Calculated properties

maslovite (BiPtTe) by r2SCAN+rVV10 -> mean Bader basin volume (Bi) 24.8 Å³, mean Bader basin volume (Pt) 22.8 Å³, mean Bader basin volume (Te) 27.3 Å³
Pd5Au6Zn (Cmmm, #65) by DFT-r2SCAN -> mean Bader basin volume (Pd) 15.3 Å³, mean Bader basin volume (Au) 17.5 Å³, mean Bader basin volume (Zn) 11.2 Å³
Y2RhAuIn4 (Amm2, #38) by DFT-r2SCAN -> mean Bader basin volume (Y) 17.0 Å³, mean Bader basin volume (Rh) 23.9 Å³, mean Bader basin volume (Au) 26.8 Å³, mean Bader basin volume (In) 23.3 Å³
C14H15BrN2O2 (C2, #5) by r2SCAN+rVV10 -> mean Bader basin volume (C) 9.2 Å³, mean Bader basin volume (H) 6.2 Å³, mean Bader basin volume (O) 16.9 Å³, mean Bader basin volume (N) 12.5 Å³, mean Bader basin volume (Br) 35.5 Å³
Pd12Cu3Al (P4/mmm, #123) by DFT-r2SCAN -> mean Bader basin volume (Pd) 15.6 Å³, mean Bader basin volume (Cu) 11.2 Å³, mean Bader basin volume (Al) 6.7 Å³
Sc4AuSiC2 (P-6m2, #187) by DFT-r2SCAN -> mean Bader basin volume (Sc) 10.3 Å³, mean Bader basin volume (Au) 27.4 Å³, mean Bader basin volume (Si) 27.9 Å³, mean Bader basin volume (C) 17.7 Å³
Bi2Cu2O2TeSe (P4mm, #99) by DFT-r2SCAN -> mean Bader basin volume (Bi) 19.5 Å³, mean Bader basin volume (Cu) 13.7 Å³, mean Bader basin volume (O) 12.6 Å³, mean Bader basin volume (Te) 30.7 Å³, mean Bader basin volume (Se) 25.2 Å³
AmCm3V4O16 (C222, #21) by DFT-r2SCAN -> mean Bader basin volume (Am) 16.8 Å³, mean Bader basin volume (Cm) 16.4 Å³, mean Bader basin volume (V) 7.5 Å³, mean Bader basin volume (O) 15.4 Å³